## orthorhombic Co6Mn5Sb [Immm]
r2SCAN results
log moment slope with log volume: 0.23
hydrostatic bulk modulus: 195 GPa

## cubic SnMnRu2 [Fm-3m]
r2SCAN results
log moment slope with log volume: 0.72
hydrostatic bulk modulus: 204 GPa

## rhombohedral Fe8ZrSc3 [R3m]
r2SCAN results
log moment slope with log volume: 0.90
hydrostatic bulk modulus: 132 GPa

## L10 AlMn
r2SCAN results
log moment slope with log volume: 1.03
hydrostatic bulk modulus: 95.1 GPa

## monoclinic MnMgBi2O6 [P2_1/c]
r2SCAN+U results
log moment slope with log volume: 0.44
hydrostatic bulk modulus: 109 GPa

## rhombohedral Co3Sc4 [R-3m]
r2SCAN results
log moment slope with log volume: 2.95
hydrostatic bulk modulus: 78.2 GPa

## tetragonal V2ZnSe4 [I4_1/amd]
r2SCAN results
log moment slope with log volume: 0.24
hydrostatic bulk modulus: 76.0 GPa

## tetragonal ZnPdNbTi [P4mm]
r2SCAN results
log moment slope with log volume: 1.11

## hexagonal PtMgCe [P-62m]
r2SCAN results
log moment slope with log volume: 0.78
hydrostatic bulk modulus: 73.2 GPa

## tetragonal Sn4RhNi3Ca2 [P-4m2]
r2SCAN results
log moment slope with log volume: 6.52
hydrostatic bulk modulus: 89.0 GPa

## GdRh [Pm-3m]
r2SCAN results
log moment slope with log volume: 0.27
hydrostatic bulk modulus: 109 GPa

## orthorhombic Bi3Sc5 [Pnma]
r2SCAN results
log moment slope with log volume: 3.51
hydrostatic bulk modulus: 68.5 GPa

## hexagonal Al3ZnZr2 [P6_3/mmc]
r2SCAN results
log moment slope with log volume: 11.1

## hexagonal NiTi3Zr3As2 [P-62m]
r2SCAN results
log moment slope with log volume: 12.9
hydrostatic bulk modulus: 140 GPa

## MgCr2Pd8 [C2/m]
r2SCAN results
log moment slope with log volume: 0.63
hydrostatic bulk modulus: 154 GPa

## tetragonal NiFeHf4 [I422]
r2SCAN results
log moment slope with log volume: 5.86
hydrostatic bulk modulus: 126 GPa

## monoclinic RuNiAs4 [P2/m]
r2SCAN results
log moment slope with log volume: 3.78
hydrostatic bulk modulus: 126 GPa

## tetragonal Zn4Fe5 [I4/mmm]
r2SCAN results
log moment slope with log volume: 0.70
hydrostatic bulk modulus: 132 GPa

## orthorhombic AlPt6Pd5 [Cmmm]
r2SCAN results
log moment slope with log volume: 18.6
hydrostatic bulk modulus: 224 GPa

## orthorhombic RhMoTi3 [Cmcm]
r2SCAN results
log moment slope with log volume: 18.4
hydrostatic bulk modulus: 140 GPa

## rhombohedral Fe9Sc2Y [R-3m]
r2SCAN results
log moment slope with log volume: 0.79
hydrostatic bulk modulus: 118 GPa

## MnFe3N4 [I-42m]
r2SCAN results
log moment slope with log volume: 0.88
hydrostatic bulk modulus: 158 GPa

## Ni(NO3)3 [Ima2]
r2SCAN+U results
log moment slope with log volume: 1.34
hydrostatic bulk modulus: 25.1 GPa

## Sc6MgSn [P4/mmm]
r2SCAN results
log moment slope with log volume: 0.45
hydrostatic bulk modulus: 60.1 GPa

## CaPtRhO6 [P-31c]
r2SCAN results
log moment slope with log volume: 0.01
hydrostatic bulk modulus: 96.6 GPa

## tetragonal Pt6MoMg [P4/mmm]
r2SCAN results
log moment slope with log volume: 2.28
hydrostatic bulk modulus: 239 GPa

## monoclinic Sn8Co7 [P2/m]
r2SCAN results
log moment slope with log volume: 0.98
hydrostatic bulk modulus: 113 GPa

## monoclinic InFe2O4 [C2/m]
r2SCAN+U results
log moment slope with log volume: 0.08
hydrostatic bulk modulus: 171 GPa

## tetragonal PtNi3Sc2Si4 [P-4m2]
r2SCAN results
log moment slope with log volume: 2.27

## tetragonal Au3FeSc4 [P4/mmm]
r2SCAN results
log moment slope with log volume: 1.65
hydrostatic bulk modulus: 101 GPa

## tetragonal Ni6FeAs [P4/mmm]
r2SCAN results
log moment slope with log volume: 1.28
hydrostatic bulk modulus: 196 GPa

## orthorhombic Pt3Fe13 [Amm2]
r2SCAN results
log moment slope with log volume: 0.47
hydrostatic bulk modulus: 191 GPa